Calculated properties

When Cs2NpI2Br4 [I4/mmm, #139] is calculated with r²SCAN+rVV10, the E_above_hull is 6 meV/atom, the atomization energy per atom is 3.49 eV per atom and the mass density is 4.97 g cm⁻³.
We ran r²SCAN+rVV10 on KLi2AsBr6 [R-3, #148] and found that its E_above_hull is 33 meV/atom, its atomization energy per atom is 2.87 eV per atom and its mass density is 3.38 g cm⁻³.